DFT results

r²SCAN+U predicts that monoclinic Ba4O12Pu3Sc in C2/m, monoclinic has a mean Bader charge (Ba) of 1.58 e, a mean Bader charge (Sc) of 2.11 e, a mean Bader charge (Pu) of 2.44 e and a mean Bader charge (O) of -1.31 e.

DFT (r2SCAN) gives Y3VPd12 in P4/mmm (remark: metallic, and in good metals electrons carry most of the heat) a bulk over shear modulus of 2.30, a longitudinal sound speed of 4.78 km/s, a transverse sound speed of 2.51 km/s, a mean sound speed of 2.81 km/s, a Debye temperature of 328 K and a minimum lattice thermal conductivity of 0.84 W/(m K).

DFT (PBEsol) gives a (010) slab of triclinic BH3Na in P-1, triclinic (t_film = 12.7 Å) a calculated smallest direct gap of 4.379 eV.

DFT (r2SCAN) predicts that Ti2Co3Ni2Al3 in P4mm (on the lattice of Ti2Ru3Ni2Al3) has a net magnetic moment of 0.32 μB per atom.

hybrid DFT (HSE06) gives Zn_Y in amorphous yttrium-oxygen (40 at.% Y and 60 at.% O) (avg. over sites) (remark: this method missed its lab check; a learned potential made the glass; only 1 of 6 sites gave a value) a vertical level above valence band (charge -1 to 0) of -0.09 eV and a vertical level below conduction band (charge -1 to 0) of 5.50 eV.

DFT (r2SCAN) gives orthorhombic Fe2Si3Zr3 in Cmcm, orthorhombic a volume of 16.0 Å³ per atom.

MS-B86bl predicts that Mn_Cu in L12-ordered Au3Cu (with 25% manganese) has a density of states within about 0.4 eV of the Fermi level of 0.306 states/eV per atom, a spin polarisation near the Fermi level of -9.55 %, a net spin moment of the cell of 4.709 μB and a largest spin moment on one atom of 4.257 μB.

DFT (r2SCAN) gives orthorhombic BLaS3 in Pna21, orthorhombic a refractive indices for light polarised (along a) of 2.363, a refractive indices for light polarised (along b) of 2.477 and a refractive indices for light polarised (along c) of 2.459.

DFT (r2SCAN) predicts that tetragonal Bi2ClO4Pu in P4/mmm, tetragonal has a magnetisation of 0.40 T and a spin polarisation at Fermi level of 82 %.

DFT (r2SCAN) gives tetragonal CoFe2V in P4/mmm, tetragonal a reflectance (450 nm) of 55 %, a reflectance (550 nm) of 53 %, a reflectance (633 nm) of 52 % and a reflectance (650 nm) of 52 %.

r²SCAN shifted to the HSE06 gap predicts that monoclinic Cu2Li2S4U in C2/m, monoclinic has a calculated onset above band gap of 0.11 eV and an onset of direct absorption at 10 per μm of 2.07 eV.

DFT (r2SCAN) gives chalcopyrite BeP2Si a mean on site force constant (Be) of 147 N/m, a mean on site force constant (Si) of 263 N/m and a mean on site force constant (P) of 227 N/m.